## 2H-molybdenum diselenide in P6_3/mmc, no. 194
AM05 results
remark: it relaxed far from the starting structure
lattice constant a: 3.265 Å
lattice constant c: 23.631 Å
experiment: a = 3.289, c = 12.92 Å (2H, powder X-ray diffraction)

## NaAsSe2 in R3m, no. 160
HSE06 results
lattice constant a: 3.877 Å
lattice constant c: 21.34 Å
density: 4.589 g/cm³
mean distance to the nearest neighbour: 2.777 Å

## Mg2AlTaN4 in Pmn21, C substituting for N (site 3 of 3), 1 in 16
r2SCAN results
lattice constant a: 6.621 Å
lattice constant b: 5.857 Å
lattice constant c: 5.144 Å
mean distance from the doped site to its 4 nearest neighbours: 2.110 Å
change in volume per atom: 1.107 %

## ordered Mg0.75Hg0.25S in Pmn2_1, no. 31, substitutional Bi on the Mg site (site 2 of 2), substitution level 1/12
r2SCAN results
lattice constant a: 8.173 Å
lattice constant b: 7.093 Å
lattice constant c: 6.649 Å
mean distance from the doped site to its 4 nearest neighbours: 2.836 Å
change in volume per atom: 2.696 %